Simulation summary

Compound & Space group & Case & Method & Remark & Result \\
\hline
LaAu$_{9}$Sn$_{2}$ & No. 166 & - & r²SCAN & - & Im ε$_{inter}$ at ħω = 3 eV 13; Im ε$_{inter}$ at ħω = 5 eV 6.8 \\
ordered KMgAs$_{0.5}$P$_{0.5}$ & No. 99 & potassium vacancy (V$_\text{K}$), 1a site, fractional coordinates 0, 0, 0, growth limit where the defect forms most readily & r2SCAN+rVV10 with HSE06 band edges & - & formation energy for E$_{F}$ in the middle of the band gap 0.32 eV \\
Zr5N2 & C2/c & - & r²SCAN & - & ΔE$_{f}$ -1.17 eV/atom \\
Pd$_{5}$Au$_{2}$In & No. 139 & - & PBEsol with spin–orbit coupling & - & ρ(300 K) 10.0 μΩ cm \\
In$_{5}$Bi$_{2}$Te & No. 8 & - & r2SCAN+rVV10 & - & Fermi-level DOS including spin-orbit effects 0.42 per eV per atom \\
Cu$_{2}$NiWS$_{5}$ & No. 113 & - & r2SCAN+rVV10 & - & density 4.90 g/cm^3; energy above the convex hull of competing phases 77 meV atom⁻¹; cohesive energy E$_{c}$ 4.58 eV/atom; electronic density of states at the Fermi level N(E$_{F}$) 0.20 per eV per atom \\
ZrAlFe2Ir2Ga2 & P-4m2 & - & r²SCAN & - & electronic density of states near the Fermi level (within about 0.2 eV) 0.313 states/eV per atom \\
ScMg$_{2}$Ga & No. 123 & - & r²SCAN & metallic, and in good metals electrons carry most of the heat & Pugh's ratio B/G 1.82; v$_{l}$ 5.50 km/s; transverse sound velocity 3.10 km/s; mean sound velocity v$_{m}$ 3.45 km/s; θ$_{Debye}$ 379 K; minimum lattice thermal conductivity 0.89 W/m-K \\